With r²SCAN+rVV10, we obtain for Cs5Cu3Sn2S8 in P1 a magnetic moment of 0.00 μB per formula unit.
With r2SCAN, we obtain for orthorhombic Ta2Ru3Pd3 in Pmmm, no. 47 a magnetic moment of 0.00 μB per formula unit.
With r2SCAN, we obtain for rhombohedral CoNi3As8 in R-3, no. 148 a magnetic moment of 0.00 μB per formula unit.
With r²SCAN+rVV10, we obtain for Ba3CeMgS6 in R-3c a magnetic moment of 0.00 μB per formula unit.
Calculations on monoclinic Cs2SrVO4 in P2_1/m, no. 11 with r²SCAN+U yield a magnetic moment of 0.00 μB per formula unit.
With r²SCAN+rVV10, we obtain for trigonal Mn2CrTe6 in P-31m, no. 162 a magnetic moment of 0.00 μB per formula unit.
With r2SCAN, we obtain for cubic SnV4Se8 in F-43m, no. 216 a magnetic moment of 7.74 μB per formula unit.
With optB88-vdW, we obtain for tetragonal Ni5AuIn2 in I4/mmm, no. 139 a magnetic moment of 0.33 μB per formula unit.
With r²SCAN+rVV10, we obtain for cinnabar (HgS) in P3221 a magnetic moment of 0.00 μB per formula unit.
With optPBE-vdW, we obtain for Na2LiFe3O6 in C2/m (remark: another spin order may be lower) a magnetic moment of 14.29 μB per formula unit.
With r2SCAN, we obtain for orthorhombic SrW4Ge in Amm2, no. 38 a magnetic moment of 0.00 μB per formula unit.
Calculations on Zn2TiMnO6 in P4/mmm with PBE+U (remark: another spin order may be lower) yield a magnetic moment of 3.17 μB per formula unit.